Compound	Symmetry	Theory	Result
HfIrPd2	P4/mmm	r²SCAN	average atomic basin volume of hafnium from Bader analysis 11.8 Å3; average atomic basin volume of iridium from Bader analysis 18.9 Å3; average atomic basin volume of palladium from Bader analysis 15.9 Å3
KSrCuBr$_{4}$	No. 11	r²SCAN+rVV10	average atomic basin volume of potassium from Bader analysis 22.0 Å3; average atomic basin volume of strontium from Bader analysis 19.4 Å3; average atomic basin volume of copper from Bader analysis 14.9 Å3; average atomic basin volume of bromine from Bader analysis 37.8 Å3
Ca$_{2}$NiFeO$_{6}$	No. 12	r²SCAN+U	average atomic basin volume of calcium from Bader analysis 11.1 Å3; average atomic basin volume of nickel from Bader analysis 7.0 Å3; average atomic basin volume of iron from Bader analysis 6.4 Å3; average atomic basin volume of oxygen from Bader analysis 11.4 Å3
Na2PtH2F8	C2/m	r²SCAN	average atomic basin volume of sodium from Bader analysis 8.1 Å3; average atomic basin volume of platinum from Bader analysis 12.3 Å3; average atomic basin volume of hydrogen from Bader analysis 1.0 Å3; average atomic basin volume of fluorine from Bader analysis 14.7 Å3
KAuPaTe3	Cmcm	r²SCAN+rVV10	average atomic basin volume of potassium from Bader analysis 21.8 Å3; average atomic basin volume of gold from Bader analysis 26.2 Å3; average atomic basin volume of protactinium from Bader analysis 22.7 Å3; average atomic basin volume of tellurium from Bader analysis 41.2 Å3
Tl3LaCe2Se6	C2/m	r²SCAN+rVV10	average atomic basin volume of thallium from Bader analysis 31.9 Å3; average atomic basin volume of lanthanum from Bader analysis 22.2 Å3; average atomic basin volume of cerium from Bader analysis 21.5 Å3; average atomic basin volume of selenium from Bader analysis 35.6 Å3
YSc$_{2}$ZrS$_{4}$	No. 10	r²SCAN	average atomic basin volume of yttrium from Bader analysis 14.4 Å3; average atomic basin volume of scandium from Bader analysis 10.7 Å3; average atomic basin volume of zirconium from Bader analysis 15.1 Å3; average atomic basin volume of sulfur from Bader analysis 24.3 Å3
Y2Rh5ZnB2	P4/mbm, no. 127	r²SCAN	average atomic basin volume of yttrium from Bader analysis 12.9 Å3; average atomic basin volume of rhodium from Bader analysis 17.3 Å3; average atomic basin volume of zinc from Bader analysis 12.9 Å3; average atomic basin volume of boron from Bader analysis 7.9 Å3
LaCr$_{2}$P$_{2}$	No. 139	r²SCAN	average atomic basin volume of lanthanum from Bader analysis 21.7 Å3; average atomic basin volume of chromium from Bader analysis 12.0 Å3; average atomic basin volume of phosphorus from Bader analysis 22.4 Å3
Cs$_{13}$Rb	No. 148	r²SCAN	average atomic basin volume of cesium from Bader analysis 117.7 Å3; average atomic basin volume of rubidium from Bader analysis 173.9 Å3
CsAt$_{2}$	No. 139	r²SCAN+rVV10	average atomic basin volume of cesium from Bader analysis 40.6 Å3; average atomic basin volume of astatine from Bader analysis 57.7 Å3
SrGeTeO$_{6}$	No. 149	r²SCAN	average atomic basin volume of strontium from Bader analysis 17.6 Å3; average atomic basin volume of germanium from Bader analysis 6.2 Å3; average atomic basin volume of tellurium from Bader analysis 8.6 Å3; average atomic basin volume of oxygen from Bader analysis 14.9 Å3